DFT results

Compound & Symmetry & Method & Result \\
\hline
Zn2GaAl3O8 & R-3m & DFT-PBEsol & cell volume V (hexagonal axes) 407.9 Å³; number of formula units Z 3; volume per atom 9.712 Å³ \\
Zn3Al & P-6m2 & DFT-HSE06 & cell volume V 62.96 Å³; number of atoms in the cell 4 \\
bcc wolfram & - & DFT-PBE & cell volume V (2 atoms) 32.22 Å³ \\
Lu₂LiNaO₄ & I4̄m2 & MACE-MPA-0 (machine-learned potential) & cell volume V 199.4 Å³; number of atoms in the cell 16; volume per atom 12.46 Å³ \\
Sn4SSeTe2 & Pm & rev-vdW-DF2 & cell volume V 238.5 Å³; number of formula units Z 1; volume per atom 29.82 Å³ \\
HgCdSe2 & Pmc21 & DFT-PBEsol & cell volume V 228.0 Å³; number of atoms in the cell 8; volume per atom 28.50 Å³ \\
In₄Hg₂SeS₇ & R3m & DFT-r2SCAN & cell volume V (hexagonal axes) 1000 Å³; number of formula units Z 3 \\
PtIrThB & P3₂12 & DFT-r2SCAN & cell volume V (12 atoms) 207.0 Å³ \\